DFT results

compound  symmetry  theory  volume of the unit cell [Å³]  number of formula units Z  volume per atom [Å³]
Ti3Ta2Cu5  P3m1  EAM (force field)  153.0  1  15.30